{"formula": "ZnRu3Si2", "sg": "P4/mmm, tetragonal", "xc": "HSE06 hybrid DFT", "computed band gap [eV]": 0.0}
{"formula": "Bi4SnSr", "sg": "C2/m, monoclinic", "xc": "r2SCAN+rVV10", "energy of formation [eV per atom]": -0.2}
{"formula": "NbInMg2N4", "sg": "Pmn21, orthorhombic", "xc": "HSE06 hybrid DFT", "computed least direct gap [eV]": 3.82, "computed band gap with spin-orbit coupling [eV]": 3.70}
{"formula": "HfTaW14", "sg": "Cmmm", "xc": "r2SCAN meta-GGA", "colour CIELAB (L*)": 79, "colour CIELAB (a*)": 2, "colour CIELAB (b*)": 3, "colour CIELAB (C*)": 3}
{"formula": "AlN", "case": "C-Li pair (CN–LiAl)", "xc": "HSE06 hybrid DFT", "remark": "C_N–Li_Al(+5) can rearrange into a lower defect; C_N–Li_Al(+5) may not be converged; C_N–Li_Al can rearrange into a lower defect", "net spin moment (charge +5) [μB]": 0}
{"formula": "NaBiCu2O4", "sg": "P4/nmm", "xc": "r2SCAN+U", "net moment [μB per atom]": 0.0}
{"formula": "BeTe", "sg": "P42/mnm", "xc": "r2SCAN meta-GGA", "lattice constant a [Å]": 6.888, "lattice constant c [Å]": 4.018, "density [g/cm³]": 4.760, "mean distance to the nearest neighbour [Å]": 2.430, "shortest distance from Te to its first shell of neighbours [Å]": 2.430, "longest distance from Te to its first shell of neighbours [Å]": 2.481, "measured": "BeTe (F-43m): density = 5.09 g/cm³"}
{"formula": "InSeO4H", "sg": "P-1, triclinic", "xc": "r2SCAN meta-GGA", "mean phonon frequency (In) [cm-1]": 163, "mean phonon frequency (H) [cm-1]": 1633, "mean phonon frequency (Se) [cm-1]": 255, "mean phonon frequency (O) [cm-1]": 428}
{"formula": "PdTe (10-10)/ZnSe (110) interface", "xc": "r2SCAN+rVV10", "shortest distance across [Å]": 2.72, "interface dipole [eV]": -0.218}
{"formula": "ZrRu2Sn", "sg": "Fm-3m", "xc": "DFT (PBEsol)", "volume [Å³ per atom]": 16}
{"formula": "Li2CdGeSe4", "sg": "I-42m", "xc": "r2SCAN+rVV10", "shear modulus [GPa]": 16, "Young's modulus [GPa]": 41}
{"formula": "Zr3TiS8", "sg": "R-3m", "case": "at 300 K", "xc": "r2SCAN+rVV10", "lattice thermal conductivity (a) [W/(m K)]": 7.1, "lattice thermal conductivity (b) [W/(m K)]": 7.1, "lattice thermal conductivity (c) [W/(m K)]": 1.7}
{"formula": "In8Sb", "sg": "I4/mmm", "xc": "r2SCAN meta-GGA", "electrons per atom (filled shells, In 5s)": 1.3, "band centre from the Fermi level (filled shells, In 5s) [eV]": -4.55, "electrons per atom (filled shells, In 5p)": 1.7, "band centre from the Fermi level (filled shells, In 5p) [eV]": -3.62, "electrons per atom (filled shells, Sb 5s)": 1.7, "band centre from the Fermi level (filled shells, Sb 5s) [eV]": -8.86}
{"formula": "rutile PtO2", "xc": "r2SCAN meta-GGA", "states at Fermi level with spin-orbit coupling [per eV per atom]": 0.20, "cohesive energy with spin-orbit coupling [eV/atom]": 4.23}
{"formula": "SnGe", "sg": "Cm", "case": "neutral Sn vacancy (next to 3 Ge and 1 Sn), 36-atom cell, Ge-rich", "xc": "DFT (PBEsol)", "remark": "doubtful: a label or description may not fit the structure that was computed", "defect formation energy [eV]": 1.7}
{"formula": "Sc3HfCo8", "sg": "R3m", "xc": "r2SCAN meta-GGA", "net moment [μB per atom]": 0.7}
{"formula": "PdRuO4", "sg": "P21/c", "xc": "r2SCAN meta-GGA", "energy above hull [meV/atom]": 0.0, "cohesive energy [eV/atom]": 4.48, "density [g/cm³]": 7.09}
{"formula": "Bi2SrO6", "sg": "P-31m, trigonal", "case": "Sr vacancy migration, ion charge: 2, path: the easiest", "xc": "r2SCAN on a learned potential's paths", "migration barrier [eV]": 2.44}
{"formula": "PbLi2GeCl6", "sg": "R3, rhombohedral", "xc": "GW (G0W0@HSE06)", "computed band gap [eV]": 5.9}
{"formula": "SnSrO3", "sg": "R-3, rhombohedral", "xc": "r2SCAN meta-GGA", "electronic permittivity": 3.55, "ionic permittivity": 6.78, "refractive index": 1.88, "birefringence": 0.082, "reflectance below the gap": 0.094, "electronic polarisability [Å³ per formula unit]": 8.06}
{"formula": "NbZr4C5", "sg": "I4/mmm, tetragonal", "xc": "r2SCAN meta-GGA", "resistivity times mean free path along worst axis [×10⁻¹⁶ Ω m²]": 18.7}
{"formula": "CrGaZnO4", "sg": "Imma, orthorhombic", "xc": "r2SCAN+U", "mean electron mass [electron masses]": 0.35}
{"formula": "Na3La2PuTe6", "sg": "C2/m", "xc": "r2SCAN+rVV10", "net moment [μB per atom]": 0.0}
{"formula": "weberite-type GaCoAg2F7", "xc": "r2SCAN+U and HSE06", "strongest infrared line [cm-1]": 513, "strongest infrared line's intensity [km/mol]": 313, "total infrared intensity [km/mol]": 2349, "highest polar longitudinal frequency [cm-1]": 586}